DFT results

- Ti2NbCN2 (I4/mmm): HSE06 hybrid DFT DOS within ~0.4 eV of EF 0.298 states/eV per atom
- hexagonal Hf2HgN (P63/mmc): r2SCAN meta-GGA DOS within ~0.4 eV of EF 0.322 states/eV per atom